Simulation summary

With mBEEF, we obtain for Nb2Co7 in C2/m (remark: another spin order may be lower) a total magnetic moment of 8.50 μB per formula unit. Calculations on NiCu2Ag in P2/m with GGA-PBEsol yield a total magnetic moment of 0.11 μB per formula unit. Calculations on PtCo3Si4 in Amm2 with GGA-PBE (remark: another spin order may be lower) yield a total magnetic moment of 1.63 μB per formula unit. With r²SCAN, we obtain for Ni5SiB in P4/nbm a total magnetic moment of 0.00 μB per formula unit. Calculations on TmMg3 in C2/m with GGA-PBE (remark: 4f moments left out) yield a total magnetic moment of 0.00 μB per formula unit. With r²SCAN+rVV10, we obtain for WRu2 in Cmcm a total magnetic moment of 0.00 μB per formula unit. Calculations on MgSn2As2 in R-3m with r²SCAN+rVV10 yield a total magnetic moment of 0.00 μB per formula unit. Calculations on FeTiRuO6 in Cmmm with r²SCAN+U yield a total magnetic moment of 2.00 μB per formula unit. With r²SCAN, we obtain for Ti2CuSi in Cmcm a total magnetic moment of 0.00 μB per formula unit. Calculations on LiBO2 in P41212 with GGA-PBE yield a total magnetic moment of 0.00 μB per formula unit. Calculations on FeSc2TaS6 in P63/mcm with r²SCAN+rVV10 yield a total magnetic moment of 0.00 μB per formula unit. With GGA-PBE, we obtain for Ba2VRuO6 in P4/mmm (remark: doubtful; another spin order may be lower) a total magnetic moment of 1.47 μB per formula unit. With rev-vdW-DF2, we obtain for VNbSe2Te2 in P-6m2 (remark: another spin order may be lower) a total magnetic moment of 0.92 μB per formula unit. Calculations on RbMnVS4 in I-4 with GGA-PBE yield a total magnetic moment of 0.00 μB per formula unit. With optB88-vdW, we obtain for HfMoVTe6 in P3m1 (remark: another spin order may be lower) a total magnetic moment of 1.27 μB per formula unit. With PBE0, we obtain for LaMgAuSb2 in P3m1 a total magnetic moment of 0.00 μB per formula unit. Calculations on γ′-Fe3PdN with r²SCAN yield a total magnetic moment of 8.78 μB per formula unit. Calculations on BiSbS3 in Pnma with r²SCAN+rVV10 yield a total magnetic moment of 0.00 μB per formula unit. With GGA-PBEsol, we obtain for ScTaFe4 in P63mc (remark: another spin order may be lower) a total magnetic moment of 5.85 μB per formula unit. With HSE, we obtain for RaAc2Sn2GeO10 in P4/mmm a total magnetic moment of 0.00 μB per formula unit. Calculations on GeIr2O6 in C2/m with r²SCAN+rVV10 yield a total magnetic moment of 0.00 μB per formula unit. With r²SCAN, we obtain for Cr2Si in I4/mcm a total magnetic moment of 0.00 μB per formula unit. Calculations on MgTa5N6 in P63/mmc with r²SCAN yield a total magnetic moment of 0.00 μB per formula unit. With r²SCAN+U, we obtain for V2P2O7 in C2/c a total magnetic moment of 0.00 μB per formula unit. Calculations on wollastonite (CaSiO3) in P-1 with r²SCAN yield a total magnetic moment of 0.00 μB per formula unit. With r²SCAN, we obtain for Ba3SrSc2Ta2O12 in Pn-3m a total magnetic moment of 0.00 μB per formula unit. Calculations on BaSrBiInO6 in F-43m with r²SCAN+rVV10 yield a total magnetic moment of 0.00 μB per formula unit. Calculations on NbWCo4 in F-43m with r²SCAN yield a total magnetic moment of 6.73 μB per formula unit. Calculations on Eu(OH)2 in P-3m1 with r²SCAN (remark: the magnetic order is undecided) yield a total magnetic moment of 6.98 μB per formula unit. With r²SCAN+rVV10, we obtain for NaH2BCO5 in P21 a total magnetic moment of 0.00 μB per formula unit. With HSE06+D3, we obtain for aleksite (PbBi2Te2S2) in R-3m a total magnetic moment of 0.00 μB per formula unit. With r²SCAN, we obtain for ZrTi3 in P63/mmc a total magnetic moment of 0.00 μB per formula unit.